First-principles data

compound  symmetry  system  method  remark  result
Ti₄CO  P2/m  constrained to the Zr₄CO lattice  r2SCAN meta-GGA  without LO-TO splitting  highest phonon wavenumber at q = 0 (without LO–TO splitting) 560 cm⁻¹
MnFeAl  P4/nmm  -  r2SCAN meta-GGA  -  imaginary part of the dielectric constant due to interband transitions at 3 eV 11; imaginary part of the dielectric constant due to interband transitions at 5 eV 7.4
PdCrF₆  R3̄  -  r2SCAN+U  -  Pugh's ratio B/G 1.51; P-wave velocity VP 4.50 km/s; transverse sound velocity 2.67 km/s; mean sound velocity vm 2.96 km/s; Debye temperature 385 K; theoretical minimum κL 1.0 W/(m·K)
Ni₂Co₂Te₅  P1̄  -  r2SCAN meta-GGA  -  distance between the nearest cobalt and tellurium atoms 2.56 angstrom; distance between the nearest nickel and tellurium atoms 2.58 angstrom
tetragonal spinel zinc orthogermanate  -  300 K  r2SCAN meta-GGA  -  ω at 50% κph accumulation 57 cm⁻¹; ω at 90% κph accumulation 101 cm⁻¹
RuMo2Se4  P-1  O on Se's site, site 2i at 0.28 0.79 0.78, in the growth that favours it most  r2SCAN with HSE06 band edges  -  formation energy in the 0 charge state with the Fermi level at the valence band maximum 1.06 eV
K3Na2HgF9  P-3m1  -  r2SCAN meta-GGA  -  magnetic polarization J 0.095 T
Y₅AgSi₂  I4/mcm  -  r2SCAN meta-GGA  -  N_4d(EF) of Y in states/(eV·Y atom) 0.76; N_4d(EF) of Ag in states/(eV·Ag atom) 0.032; N_3p(EF) of Si in states/(eV·Si atom) 0.14